DFT results

r2SCAN meta-GGA predicts that Ti3W13 (R-3m, No. 166) has a unit cell volume (hexagonal axes, Z = 3) of 757.9 Å³.
WC gives Sn3PbSe2Te2 (Fmm2, No. 42) a cell volume (32 atoms) of 963.4 Å³.
DFT-LDA predicts that vacancy-ordered double perovskite rubidium hexachloroplatinate has a unit cell volume (36 atoms) of 867.3 Å³.
B3LYP gives monticellite (CaMgSiO4) (Pnma) a unit cell volume of 347.8 Å³ and a number of formula units Z of 4.
DFT (PBEsol) predicts that LiOsO3 (R-3c) has a conventional cell volume (hexagonal axes, 30 atoms) of 292.6 Å³.
r2SCAN+D3(BJ)-ATM predicts that LiLuSiCO6 (R3, No. 146) has a unit-cell volume (hexagonal axes) of 338.6 Å³, a number of atoms in the cell of 30 and a volume per atom of 11.29 Å³.
r2SCAN+rVV10 predicts that Ag2HfCl6 (P-31m, No. 162) has a unit cell volume of 213.3 Å³ and a number of formula units Z of 1.
r2SCAN meta-GGA gives MnFe2Pd (P4mm, No. 99) a conventional cell volume (8 atoms) of 107.3 Å³.